DFT results

Calculations on HgZn$_{2}$Se$_{3}$ (mercury zinc selenide) (Imm2, No. 44) with r²SCAN yield a theoretical density of 6.36 g/cm³, an energy relative to competing phases of 11 meV per atom and a cohesive energy of 2.47 eV per atom.
Calculations on Sr$_{3}$RhO$_{6}$ (strontium rhodium oxide) (C2/m, No. 12) with r²SCAN yield a theoretical density of 5.23 g/cm³.
Calculations on Tl$_{4}$TiS$_{4}$ (thallium titanium sulfide) (P2$_{1}$/c, No. 14) with r²SCAN+rVV10 yield a theoretical density of 6.59 g/cm³, an energy relative to competing phases of -25 meV per atom and a cohesive energy of 3.79 eV per atom.
Calculations on galena (PbS) (Fm-3m) with rev-vdW-DF2 yield a theoretical density of 7.48 g/cm³ and an energy relative to competing phases of -317 meV per atom. Experiment gives it a density of 7.58 g/cm³ (galena, specific gravity).
Calculations on RhBO$_{3}$ (P6$_{3}$22, No. 182) with r²SCAN yield a theoretical density of 5.87 g/cm³, an energy relative to competing phases of 87 meV per atom and a cohesive energy of 5.70 eV per atom.
With r²SCAN+rVV10, we obtain for glassy Zn$_{37}$In$_{10.4}$O$_{52.6}$ (remark: a learned potential made the glass) a density (d) of 5.852 g/cm³, a Young modulus of 90.339 GPa, a cation coordination number (mean) of 4.388, a mean nearest-neighbour bond distance of 2.031 angstrom and a formation energy per atom (E$_{form}$) of -1.565 eV per atom.
Calculations on AgPd$_{2}$F$_{5}$ (silver palladium fluoride) (C2/m, No. 12) with r²SCAN (remark: elastically unstable) yield a theoretical density of 6.03 g/cm³.
With r²SCAN, we obtain for Hf4NbN5 (I4/m) a theoretical density of 12.72 g/cm³, an energy relative to competing phases of 47 meV per atom, a cohesive energy of 7.34 eV per atom and a DOS(E$_{F}$) of 0.22 per eV per atom.
With r²SCAN+rVV10, we obtain for HgBa$_{3}$Na$_{2}$Po$_{2}$Te$_{2}$ (P4/nmm, No. 129) a theoretical density of 5.78 g/cm³, an energy relative to competing phases of 48 meV per atom and a cohesive energy of 3.41 eV per atom.
With r²SCAN+D4, we obtain for GaIrSe$_{3}$ (gallium iridium selenide) (R3m, No. 160) a theoretical density of 7.45 g/cm³ and an energy relative to competing phases of 32 meV per atom.
With r²SCAN+rVV10, we obtain for HfNb$_{2}$O$_{7}$ (hafnium niobium oxide) (Cm, No. 8) a theoretical density of 5.64 g/cm³ and a cohesive energy of 7.17 eV per atom.
With r²SCAN+rVV10, we obtain for SrSn$_{3}$Se$_{4}$ (strontium tin selenide) (Pm, No. 6) a theoretical density of 5.69 g/cm³, an energy relative to competing phases of 31 meV per atom and a cohesive energy of 3.82 eV per atom.
Calculations on NbVMoO$_{6}$ (niobium vanadium molybdenum oxide) (C2/c, No. 15) with r²SCAN+U yield a theoretical density of 5.60 g/cm³.
Calculations on glassy AsSbSe (atomic ratio As:Sb:Se = 10:21:69) with r²SCAN+rVV10 yield a density (d) of 4.864 g/cm³, a mean nearest-neighbour bond distance of 2.545 angstrom and a formation energy per atom (E$_{form}$) of -0.076 eV per atom.
With r²SCAN+rVV10, we obtain for glassy Zn$_{19.5}$Si$_{11.3}$W$_{6.8}$O$_{62.4}$ (remark: a learned potential made the glass) a density (d) of 4.760 g/cm³, a Young modulus of 63.015 GPa, a cation coordination number (mean) of 4.320, a mean nearest-neighbour bond distance of 1.850 angstrom and a formation energy per atom (E$_{form}$) of -2.221 eV per atom.
Calculations on non-crystalline ZrNiTaP (atomic ratio Zr:Ni:Ta:P = 77:9:6:8) with r²SCAN (remark: a learned potential made the glass) yield a mass per unit volume of 7.07 g/cm³.
Calculations on amorphous Hf90Al10 oxynitride with 14% N with r²SCAN+rVV10 (remark: a learned potential made the glass) yield a mass per unit volume of 9.14 g/cm³.
Calculations on AlKSeTe (Cc, No. 9) with r²SCAN yield a theoretical density of 3.485 g/cm³ and a mean nearest-neighbour distance of 2.658 angstrom.
Calculations on Ru2NiSnSi2 (P4/mmm) with r²SCAN yield a theoretical density of 8.970 g/cm³, a mean nearest-neighbour distance of 2.538 angstrom, a lattice constant a of 2.971 angstrom, a lattice parameter c of 9.140 angstrom and an average distance from the Sn site to its 8 nearest neighbors of 2.872 angstrom.
With r²SCAN, we obtain for K2Se2O7 (C2/c) a theoretical density of 3.20 g/cm³, an energy relative to competing phases of -32 meV per atom and a cohesive energy of 3.63 eV per atom.
With r²SCAN+rVV10, we obtain for glassy Al$_{30.3}$Si$_{6.1}$Ti$_{1.9}$O$_{61.6}$ (remark: a learned potential made the glass) a density (d) of 3.089 g/cm³, a Young modulus of 136.675 GPa, a cation coordination number (mean) of 4.539, a mean nearest-neighbour bond distance of 1.790 angstrom and a formation energy per atom (E$_{form}$) of -3.171 eV per atom.
With r²SCAN+rVV10, we obtain for glassy La$_{32.4}$Al$_{7.6}$O$_{60}$ (remark: a learned potential made the glass) a mass per unit volume of 5.82 g/cm³.
With r²SCAN, we obtain for non-crystalline CoTaB (atomic ratio Co:Ta:B = 77:16:7) (remark: a learned potential made the glass) a mass per unit volume of 10.8 g/cm³.
With r²SCAN, we obtain for TaPd$_{2}$Ge$_{3}$ (tantalum palladium germanide) (I4/mmm, No. 139) a theoretical density of 10.70 g/cm³, an energy relative to competing phases of 245 meV per atom, a cohesive energy of 4.78 eV per atom and a DOS(E$_{F}$) of 0.50 per eV per atom.
With r²SCAN, we obtain for G-La2Si2O7 (P21/c) a theoretical density of 4.69 g/cm³, an energy relative to competing phases of 5 meV per atom and a cohesive energy of 6.86 eV per atom. In the lab, it shows a density of 4.85 g/cm³ (monoclinic).
Calculations on amorphous Si56Zr22Ge13Al9 oxide with r²SCAN+rVV10 (remark: a learned potential made the glass) yield a density (d) of 3.121 g/cm³, a Young modulus of 72.766 GPa, a cation coordination number (mean) of 4.397, a mean nearest-neighbour bond distance of 1.776 angstrom and a formation energy per atom (E$_{form}$) of -2.935 eV per atom.
With r²SCAN, we obtain for Al$_{3}$Ag$_{2}$Cu$_{2}$ intermetallic (I4mm, No. 107) a theoretical density of 6.806 g/cm³, a mean nearest-neighbour distance of 2.640 angstrom, a lattice constant a of 2.833 angstrom, a lattice parameter c of 25.77 angstrom and an average first-shell bond length around the Al site of 2.744 angstrom.
Calculations on glassy InTe (atomic ratio In:Te = 12:88) with r²SCAN+rVV10 (remark: a learned potential made the glass) yield a density (d) of 5.776 g/cm³, a Young modulus of 19.762 GPa, an average coordination number of 2.647, a mean nearest-neighbour bond distance of 2.864 angstrom and a formation energy per atom (E$_{form}$) of -0.006 eV per atom.
With r²SCAN+rVV10, we obtain for Rb$_{2}$MoO$_{4}$ (rubidium molybdenum oxide) (Fd$\bar{3}$m, No. 227) a theoretical density of 4.10 g/cm³, an energy relative to competing phases of 61 meV per atom and a cohesive energy of 4.96 eV per atom. In experiments on Rb2MoO4 (C2/m), the density is 3.85 g/cm³.
With r²SCAN+rVV10, we obtain for Sr9Bi2Te6 (Cmcm) a theoretical density of 4.93 g/cm³, an energy relative to competing phases of 66 meV per atom and a cohesive energy of 3.91 eV per atom.
Calculations on Li$_{3}$Ag$_{7}$Sn$_{2}$ intermetallic (Fmmm, No. 69) with r²SCAN yield a theoretical density of 7.98 g/cm³, an energy relative to competing phases of 23 meV per atom, a cohesive energy of 2.78 eV per atom and a DOS(E$_{F}$) of 0.23 per eV per atom.
Calculations on ScFeO$_{3}$ (scandium iron oxide) (P4mm, No. 99) with r²SCAN+rVV10 yield a theoretical density of 4.148 g/cm³, a mean nearest-neighbour distance of 1.929 angstrom, a lattice constant a of 3.518 angstrom, a lattice parameter c of 4.814 angstrom and an average distance from the Sc site to its 4 nearest neighbors of 2.093 angstrom.